Within r²SCAN+U, ZnV₃O₈ in No. 45 is found to have a band gap pressure coefficient of -28.8 meV/GPa, a theoretical bandgap volume deformation potential α_V of 3.46 eV, a theoretical logarithmic volume derivative of the minimum direct bandgap of 3.40 eV, a logarithmic volume derivative of the magnetic moment of 0.34 and a B of 120 GPa.
Within r²SCAN, PdGeSbO₆ in No. 15 is found to have a band gap pressure coefficient of -13.6 meV/GPa, a theoretical bandgap volume deformation potential α_V of 2.28 eV, a theoretical logarithmic volume derivative of the minimum direct bandgap of 2.67 eV, a logarithmic volume derivative of the magnetic moment of -0.01 and a B of 167 GPa.
Within r²SCAN+U, K₃TiF₆ in No. 2 is found to have a band gap pressure coefficient of -11.3 meV/GPa, a theoretical bandgap volume deformation potential α_V of 0.40 eV, a theoretical logarithmic volume derivative of the minimum direct bandgap of 0.26 eV, a logarithmic volume derivative of the magnetic moment of 0.19 and a B of 35.3 GPa.
NaAl(SO4)2 in C2/m was studied in r²SCAN, where its band gap pressure coefficient equals 110 meV/GPa, its theoretical bandgap volume deformation potential α_V equals -4.13 eV, its theoretical logarithmic volume derivative of the minimum direct bandgap equals -4.86 eV and its B equals 37.6 GPa.